At the r2SCAN level, the bismuth scandium titanium oxide Bi<sub>7</sub>ScTi<sub>6</sub>O<sub>24</sub> (P1, triclinic) shows an electric field gradient V<sub>zz</sub> at Sc of -3.16 ×10²¹ V/m², an asymmetry parameter η of the Sc EFG tensor of 0.70, a Sc NQCC (absolute value) of 16.8 MHz and a highest ν<sub>NQR</sub>(Sc) of 3.42 MHz.
At the r2SCAN level, the nickel aluminum silicide Ni<sub>9</sub>AlSi<sub>2</sub> (P4/mmm, tetragonal) shows an electric field gradient V<sub>zz</sub> at Al of 0.11 ×10²¹ V/m², an asymmetry parameter η of the Al EFG tensor of 0.00, an Al NQCC (absolute value) of 0.407 MHz, a highest ν<sub>NQR</sub>(Al) of 0.122 MHz, an electric field gradient V<sub>zz</sub> at Si of -0.06 ×10²¹ V/m² and an asymmetry parameter η of the Si EFG tensor of 0.00.